Simulation summary

crystal  space group  system  method  remark  result  measured
tetragonal PdS  -  -  DFT-r2SCAN  -  nearest neighbours (Pd–S) 2.33 Å  -
SrZnHf2N4  Cmcm, no. 63  -  DFT-r2SCAN  -  mean electron effective mass 0.56 electron masses  -
Rh on ZnTe (001)  -  -  r2SCAN with HSE06 band edges  this method failed a lab check: a barrier's change between two contacts on one III–V crystal; this method failed a lab check: a barrier's change between two nitrides or other such compounds on Si or Ge  electron barrier 1.41 eV; hole barrier 0.55 eV  -
CuClF2  P-1, no. 2  -  r2SCAN+rVV10 shifted to the HSE06 gap  -  refractive index at long wavelengths 1.62; electronic permittivity 2.64; refractive index at 589 nm 1.65; birefringence at long wavelengths 0.274; birefringence at 589 nm 0.295; Abbe number 26  -
AgAl5S8  F-43m  -  DFT-r2SCAN  -  mean on site force constant (Ag) 99 N/m; mean on site force constant (Al) 145 N/m; mean on site force constant (S) 159 N/m  -
Ca8PtN4  F-43m  -  DFT-r2SCAN  signs depend on the cell's orientation  piezoelectric strain coefficient (d14) -19.4 pC/N  -
SrFe4Si2P2  I4/mmm  -  DFT-r2SCAN  -  density 5.76 g/cm³; energy above competing phases 378 meV/atom; cohesive energy 4.25 eV/atom; states at Fermi level 0.34 per eV per atom  -
Pd5Pt2Ga3  C2/m, no. 12  -  DFT-r2SCAN  -  interband ε2 (0.5 eV) 63; interband ε2 (0.75 eV) 56; interband ε2 (1 eV) 49; interband ε2 (1.25 eV) 38; interband ε2 (1.5 eV) 32; interband ε2 (2 eV) 22  -
α-MnSO4  -  -  BEEF-vdW  -  formation energy -1.47 eV per atom  formation enthalpy -1065.3 kJ/mol (298 K)
Sc5TiPt6  Immm  -  DFT-r2SCAN  -  mean Bader charge (Sc) 1.68 e; mean Bader charge (Ti) 1.62 e; mean Bader charge (Pt) -1.67 e  -
Ti2MoNi9  P4/mmm  -  DFT-r2SCAN  -  field gradient Vzz (Ti) -0.20 ×10²¹ V/m²; field gradient's asymmetry (Ti) 0.00; quadrupole coupling size (Ti) 1.22 MHz; highest NQR line (Ti) 0.261 MHz; field gradient Vzz (Mo) 2.18 ×10²¹ V/m²; field gradient's asymmetry (Mo) 0.00  -
LT-ZrMo2O8  -  +1.6% biaxial strain in the (001) plane, other dimensions held  DFT-PBEsol  -  lowest optical phonon at the zone centre (negative if imaginary) 38.63 cm⁻¹; mean electronic relative permittivity 3.661; long-wavelength refractive index (mean over directions) 1.913  -
pyrite-type MgTe2  -  -  DFT-r2SCAN  -  formation energy -0.71 eV per atom  -
Ta2NiSe6  C2/m, no. 12  -  r2SCAN+rVV10  -  mean Bader charge (Ni) 0.35 e; mean Bader charge (Ta) 1.82 e; mean Bader charge (Se) -0.66 e  -
SrAg2Ga2  I4/mmm, no. 139  -  DFT-r2SCAN  -  mean Bader basin volume (Sr) 20.0 Å³; mean Bader basin volume (Ag) 25.3 Å³; mean Bader basin volume (Ga) 20.2 Å³  -
amorphous Zr0.64Ti0.36O2  -  -  r2SCAN+rVV10  a learned potential made the glass  density 4.98 g/cm³  -